Calculated properties

* ZnGe2I6 (Fdd2): r2SCAN+rVV10 average volume per atom 36.3 Å³ per atom
* GaVO$_{4}$ (Cmcm), vanadium self-interstitial: HSE06 trap level E$_{t}$ − E$_{v}$ (5+/4+) 0.60 eV, trap depth E$_{c}$ − E$_{t}$ (5+/4+) 4.16 eV, trap level E$_{t}$ − E$_{v}$ (4+/2+) 1.71 eV, trap depth E$_{c}$ − E$_{t}$ (4+/2+) 3.06 eV